DFT results

Zr2InC MAX phase; phonons alone in PBEsol, at 300 K; mean free path of electrons at 300 K: 15.0 nm
LuCrOSe2 (C2/m); r2SCAN; formation energy: -2.0 eV per atom
Y2ScAl3N6 (No. 12); HSEsol; calculated band gap: 1.8 eV
CdPt(BO3)2 (No. 148); r²SCAN with spin-orbit coupling; band gap with spin-orbit coupling in r2SCAN: 2.79 eV
RbNiBr3 (P63/mmc); r²SCAN+rVV10; volume: 27 Å³ per atom
Tm3YO6 (No. 146); PBE (remark: 4f levels left out); calculated least direct gap: 4.58 eV
Ge2N3H (No. 36); r2SCAN; electronic permittivity: 4.22; lowest optical vibration at Γ: 146 cm⁻¹; highest vibration at Γ, with the longitudinal shift: 3457 cm⁻¹; polar coupling factor 1/ε∞ − 1/ε0: 0.1077
TiTaRuAl (No. 99); r2SCAN; density of states within about 0.2 eV of the Fermi level: 1.067 states/eV per atom; mean Fermi velocity: 2.625 10⁵ m/s; shear modulus (Hill average): 63.36 GPa; Young's modulus (Hill average): 167.8 GPa; elastic constant C11: 324.1 GPa; elastic constant C12: 87.99 GPa
Li2HfTeO6 (No. 146); r²SCAN+D3; density: 6.62 g/cm³; energy above competing phases: -12 meV/atom
BeZrO3 (R-3c); HSE06; calculated band gap: 5.7 eV
Fe3Rh4Sb5 (P-43m); r2SCAN; density: 8.47 g/cm³; cohesive energy: 4.25 eV/atom; states at Fermi level: 0.496 per eV per atom
In2PSb (P-4m2); LDA; shear modulus (Hill average): 26.54 GPa; Young's modulus (Hill average): 69.04 GPa; elastic constant C11: 99.09 GPa; elastic constant C12: 28.66 GPa; elastic constant C13: 45.53 GPa; elastic constant C33: 82.46 GPa
BiAlO3 (No. 8); optB86b-vdW; magnetic moment: 0.0 μB per atom
Ca2NiCu (No. 225); r2SCAN; formation energy: 0.1 eV per atom
LiCa2Pt2 (No. 71); r2SCAN; formation energy: -0.9 eV per atom
Cs2NiPdF6 (P4/mmm); r²SCAN+U; calculated least direct gap: 1.97 eV